Simulation summary

formula & space group & theory & result \\
\hline
C$_{12}$H$_{14}$N$_2$O$_3$S & P$\bar{1}$ & r2SCAN+rVV10 shifted to the HSE06 gap & long-wavelength index of refraction 1.73; electronic dielectric constant 3.01; real part of the complex refractive index at 589 nm 1.77; birefringence in the long-wavelength limit 0.309; optical anisotropy Δn (589 nm) 0.359; V$_d$ 24 \\
NaLiScF$_5$ & C2/c & r2SCAN shifted to the HSE06 gap & long-wavelength index of refraction 1.40; electronic dielectric constant 1.96; real part of the complex refractive index at 589 nm 1.41; birefringence in the long-wavelength limit 0.028; optical anisotropy Δn (589 nm) 0.029; V$_d$ 84 \\
Li$_4$Dy$_3$BiS$_8$ & R$\bar{3}$m & r2SCAN shifted to the HSE06 gap & long-wavelength index of refraction 2.47; electronic dielectric constant 6.10; real part of the complex refractive index at 589 nm 2.62; birefringence in the long-wavelength limit 0.112; optical anisotropy Δn (589 nm) 0.140; V$_d$ 13 \\
FrUF$_6$ & R$\bar{3}$ & r2SCAN+U shifted to the HSE06 gap & long-wavelength index of refraction 1.55; electronic dielectric constant 2.39; real part of the complex refractive index at 589 nm 1.56; birefringence in the long-wavelength limit 0.019; optical anisotropy Δn (589 nm) 0.020; V$_d$ 59 \\
rhombohedral RbLi₂PuCl₆ & R3̄ & r2SCAN+rVV10 shifted to the HSE06 gap & long-wavelength index of refraction 1.58; electronic dielectric constant 2.48; real part of the complex refractive index at 589 nm 1.59; birefringence in the long-wavelength limit 0.023; optical anisotropy Δn (589 nm) 0.025; V$_d$ 55 \\
SrMg$_{30}$CoO$_{32}$ & P4/mmm & r2SCAN+U shifted to the HSE06 gap & long-wavelength index of refraction 1.70; electronic dielectric constant 2.90; real part of the complex refractive index at 589 nm 1.72; birefringence in the long-wavelength limit 0.004; optical anisotropy Δn (589 nm) 0.005; V$_d$ 64 \\
lithium orthothioborate (Li$_3$BS$_3$) & Pnma & r2SCAN shifted to the HSE06 gap & long-wavelength index of refraction 1.94; electronic dielectric constant 3.78; real part of the complex refractive index at 589 nm 2.00; birefringence in the long-wavelength limit 0.199; optical anisotropy Δn (589 nm) 0.227; V$_d$ 24 \\
ZnRu(NH$_3$)$_4$(NO)(OH)Cl$_4$ & Cmc2$_1$ & r2SCAN+rVV10 shifted to the HSE06 gap & long-wavelength index of refraction 1.79; electronic dielectric constant 3.21; real part of the complex refractive index at 589 nm 1.83; birefringence in the long-wavelength limit 0.178; optical anisotropy Δn (589 nm) 0.209; V$_d$ 26 \\
TlZnBr$_3$ & P1 & r2SCAN+rVV10 shifted to the HSE06 gap & long-wavelength index of refraction 2.01; electronic dielectric constant 4.05; real part of the complex refractive index at 589 nm 2.08; birefringence in the long-wavelength limit 0.061; optical anisotropy Δn (589 nm) 0.071; V$_d$ 22 \\
Bi6MgO4(PO4)4 & P-1 & r2SCAN shifted to the HSE06 gap & long-wavelength index of refraction 2.02; electronic dielectric constant 4.08; real part of the complex refractive index at 589 nm 2.06; birefringence in the long-wavelength limit 0.050; optical anisotropy Δn (589 nm) 0.056; V$_d$ 32 \\
CsRb$_2$Np$_3$O$_{12}$ & R$\bar{3}$m & r2SCAN shifted to the HSE06 gap & long-wavelength index of refraction 2.03; electronic dielectric constant 4.13; real part of the complex refractive index at 589 nm 2.14; birefringence in the long-wavelength limit 0.120; optical anisotropy Δn (589 nm) 0.215; V$_d$ 11 \\
orthorhombic Li₄UF₈ & Pnma & r2SCAN+U shifted to the HSE06 gap & long-wavelength index of refraction 1.50; electronic dielectric constant 2.25; real part of the complex refractive index at 589 nm 1.51; birefringence in the long-wavelength limit 0.015; optical anisotropy Δn (589 nm) 0.015; V$_d$ 75 \\
C$_2$H$_3$N$_3$S & P2$_1$/c & r2SCAN+rVV10 shifted to the HSE06 gap & long-wavelength index of refraction 1.86; electronic dielectric constant 3.45; real part of the complex refractive index at 589 nm 1.91; birefringence in the long-wavelength limit 0.257; optical anisotropy Δn (589 nm) 0.274; V$_d$ 24 \\
MgZnW$_2$N$_4$ & P$\bar{3}$m1 & r2SCAN shifted to the HSE06 gap & long-wavelength index of refraction 3.14; electronic dielectric constant 9.89; real part of the complex refractive index at 589 nm 3.43; birefringence in the long-wavelength limit 0.525; optical anisotropy Δn (589 nm) 0.747; direct absorption onset at α = 1 μm⁻¹ 2.70 eV \\
C$_{12}$H$_9$GdN$_2$O$_8$ & Cc & r2SCAN+rVV10 shifted to the HSE06 gap & long-wavelength index of refraction 1.87; electronic dielectric constant 3.48; real part of the complex refractive index at 589 nm 1.97; birefringence in the long-wavelength limit 0.432; optical anisotropy Δn (589 nm) 0.559; V$_d$ 8.8 \\
weberite-type Na$_2$ZnAlF$_7$ & - & r2SCAN shifted to the HSE06 gap & long-wavelength index of refraction 1.37; electronic dielectric constant 1.89; real part of the complex refractive index at 589 nm 1.38; birefringence in the long-wavelength limit 0.003; optical anisotropy Δn (589 nm) 0.003; V$_d$ 120 \\
Cs$_2$CuPdO$_4$ & Amm2 & r2SCAN shifted to the HSE06 gap & long-wavelength index of refraction 2.17; electronic dielectric constant 4.71; birefringence in the long-wavelength limit 1.072; optical anisotropy Δn (589 nm) 2.163; direct absorption onset at α = 1 μm⁻¹ 1.60 eV \\
GdCrPoO6 & P-31c & r2SCAN shifted to the HSE06 gap & long-wavelength index of refraction 2.44; electronic dielectric constant 5.96; real part of the complex refractive index at 589 nm 3.28; birefringence in the long-wavelength limit 0.545; optical anisotropy Δn (589 nm) 1.475; direct absorption onset at α = 1 μm⁻¹ 2.07 eV \\
CuMn(SeO$_4$)$_2$ & C2/m & r2SCAN+U shifted to the HSE06 gap & long-wavelength index of refraction 1.85; electronic dielectric constant 3.43; real part of the complex refractive index at 589 nm 1.90; birefringence in the long-wavelength limit 0.056; optical anisotropy Δn (589 nm) 0.079; V$_d$ 23 \\
Ba2InWO6 & I4/mmm & r2SCAN+U shifted to the HSE06 gap & long-wavelength index of refraction 2.15; electronic dielectric constant 4.63; real part of the complex refractive index at 589 nm 2.22; birefringence in the long-wavelength limit 0.045; optical anisotropy Δn (589 nm) 0.034; direct absorption onset at α = 1 μm⁻¹ 2.92 eV \\
Be$_2$SnSiAs$_4$ & I$\bar{4}$ & r2SCAN shifted to the HSE06 gap & long-wavelength index of refraction 3.20; electronic dielectric constant 10.2; real part of the complex refractive index at 589 nm 3.68; birefringence in the long-wavelength limit 0.087; optical anisotropy Δn (589 nm) 0.139; direct absorption onset at α = 1 μm⁻¹ 1.99 eV \\
C$_7$H$_{15}$BrN$_2$O & P2$_1$ & r2SCAN+rVV10 shifted to the HSE06 gap & long-wavelength index of refraction 1.59; electronic dielectric constant 2.52; real part of the complex refractive index at 589 nm 1.60; birefringence in the long-wavelength limit 0.056; optical anisotropy Δn (589 nm) 0.060; V$_d$ 51 \\
Na2MgS2 & Ibam & r2SCAN shifted to the HSE06 gap & long-wavelength index of refraction 1.91; electronic dielectric constant 3.64; real part of the complex refractive index at 589 nm 1.97; birefringence in the long-wavelength limit 0.055; optical anisotropy Δn (589 nm) 0.065; V$_d$ 20 \\
Br3Cl & P-1 & r2SCAN+rVV10 shifted to the HSE06 gap & long-wavelength index of refraction 2.21; electronic dielectric constant 4.90; real part of the complex refractive index at 589 nm 2.39; birefringence in the long-wavelength limit 0.901; optical anisotropy Δn (589 nm) 1.123; V$_d$ 8.4 \\